Calculations on BaNi2F6 (P4/m) with r2SCAN+U yield a cell volume V (Z = 5) of 624.6 Å³.